Computed values

Task: estimate the r2SCAN result for SrB$_{4}$S$_{7}$ (Pmn2$_{1}$, orthorhombic) (remark: signs depend on the cell's orientation).
Answer: r33 (electronic contribution) 1.89 pm/V, r51 (electronic contribution) -0.80 pm/V, r23 (electronic contribution) -0.51 pm/V, r42 (electronic contribution) -0.50 pm/V and r13 (electronic contribution) -0.82 pm/V

Task: estimate the r2SCAN result for Y$_{2}$GeWO$_{8}$ (I$\bar{4}$, tetragonal) (remark: signs depend on the cell's orientation).
Answer: r41 (electronic contribution) -0.61 pm/V, r63 (electronic contribution) -0.57 pm/V, r13 (electronic contribution) -0.18 pm/V and r51 (electronic contribution) -0.19 pm/V

Task: estimate the r2SCAN result for La$_{2}$ZnTi$_{3}$O$_{10}$ (I$\bar{4}$m2, tetragonal) (remark: signs depend on the cell's orientation).
Answer: r13 (electronic contribution) -0.05 pm/V and r51 (electronic contribution) -0.06 pm/V

Task: estimate the r2SCAN result for CdSiAsP (Cc, monoclinic) (remark: signs depend on the cell's orientation).
Answer: r13 (electronic contribution) 3.47 pm/V, r23 (electronic contribution) -3.46 pm/V, r51 (electronic contribution) 3.56 pm/V, r42 (electronic contribution) -3.55 pm/V, r11 (electronic contribution) -0.20 pm/V and r31 (electronic contribution) 0.22 pm/V